| Crystal | Symmetry | Case | Method | Remark | Result |
|---|---|---|---|---|---|
| MgNb2S4 | Pnnm | at 600 K | r2SCAN | - | lattice thermal conductivity within one 100 nm grain (a) 5.9 W/(m K); lattice thermal conductivity within one 100 nm grain (b) 1.7 W/(m K); lattice thermal conductivity within one 100 nm grain (c) 7.4 W/(m K) |
| 3R-Ta₂CS₂ | - | - | r²SCAN+rVV10 | - | states at Fermi level with spin-orbit coupling 0.28 per eV per atom; cohesive energy with spin-orbit coupling 7.00 eV/atom |
| CdZnHg₂STe₃ | Amm2, #38 | - | r2SCAN | - | volume 31.1 Å³ per atom |
| Sc₂AsSe | P6₃/mmc, #194 | - | r2SCAN | - | shear modulus 59.1 GPa; Young's modulus 145 GPa; Poisson ratio 0.23; density 4.91 g/cm³; hydrostatic bulk modulus 89.0 GPa; universal anisotropy index 0.13 |
| Li2AlH5 | Cmcm | - | r²SCAN shifted to the HSE06 gap | - | refractive index at long wavelengths 1.78; electronic permittivity 3.17; refractive index at 589 nm 1.82; birefringence at long wavelengths 0.046; birefringence at 589 nm 0.053; Abbe number 26 |
| EuMn₂As₂ | P3̄m1, #164 | - | r2SCAN | - | electrons per atom (filled shells, Eu 5d) 1.6; electrons per atom (filled shells, Eu 4f) 6.9; band centre from the Fermi level (filled shells, Eu 4f) -0.34 eV; electrons per atom (filled shells, Mn 3d) 5.5; band centre from the Fermi level (filled shells, Mn 3d) -3.78 eV; electrons per atom (filled shells, As 4s) 1.6 |
| amorphous Si56Al35Zr9 oxynitride with 34% N | - | - | r²SCAN with HSE06's shift | a learned potential made the glass | calculated Tauc gap 4.298 eV; refractive index at 633 nm 1.800 |
| Ca3Ag2Sn2P4 | P-3m1 | - | HSE06 | - | calculated band gap with spin-orbit coupling 0.00 eV |
| BiPO4 | P21/m | electrons | r²SCAN + spin-orbit coupling | - | Seebeck coefficient at 600 K (doping 1e+18 per cm³) -767 μV/K; Seebeck coefficient at 600 K (doping 1e+19 per cm³) -569 μV/K; Seebeck coefficient at 600 K (doping 1e+20 per cm³) -371 μV/K; Seebeck coefficient at 600 K (doping 1e+21 per cm³) -178 μV/K |
| Ta₁₁Al₄ | P2/m, #10 | - | r2SCAN | - | calculated band gap 0.00 eV |
| Pt₃PdNi₄ | Pmm2, #25 | - | PBEsol+DMFT | - | largest lasting moment of a d shell in the paramagnet 0.401 μB; largest instantaneous moment of a d shell 1.060 μB; mass enhancement of the quasiparticles 1.893 |
| HgI₂(001)/Si(100) junction | - | - | r²SCAN+rVV10 | - | shortest distance across 2.44 Å; interface dipole 0.176 eV |
| C₁₅H₂₂AlNO | P1̄, #2 | - | r²SCAN+rVV10 | - | bulk over shear modulus 2.54; longitudinal sound speed 3.71 km/s; transverse sound speed 1.88 km/s; mean sound speed 2.11 km/s; Debye temperature 304 K; minimum lattice thermal conductivity 0.97 W/(m K) |
| Na₂TmWO₄(PO₄) | Ibca, #73 | - | r²SCAN shifted to the HSE06 gap | 4f levels left out | onset of direct absorption at 1 per μm 6.52 eV; calculated onset above band gap 0.05 eV; onset of direct absorption at 10 per μm 6.79 eV; direct absorption at 589 nm 0.00 per μm; efficiency of an ideal solar cell 0.5 μm thick by direct absorption 0.0 % |
| Mg₆AgIn₃ | P2₁/m, #11 | - | r2SCAN | - | shear modulus 19 GPa; Young's modulus 49 GPa |
| Na₄(CN)₂(CN₂) | I4̄2d, #122 | - | r2SCAN | - | calculated band gap 3.89 eV |